First-principles data

Cl1 H1 Sr1 (P4/nmm, no. 129), 600 K / r2SCAN meta-GGA / grain-interior phonon thermal conductivity parallel to a at 100 nm grain size 1.9 W/mK / phonon thermal conductivity in the b direction inside one 100 nm grain 1.9 W/mK / intragranular κ<sub>lat</sub> along the c axis (grain size 100 nm) 1.3 W/mK
CaAl2O4 (P21/c), at 300 K / r2SCAN meta-GGA / grain-interior phonon thermal conductivity parallel to a at 100 nm grain size 2.1 W/mK / phonon thermal conductivity in the b direction inside one 100 nm grain 2.2 W/mK / intragranular κ<sub>lat</sub> along the c axis (grain size 100 nm) 2.4 W/mK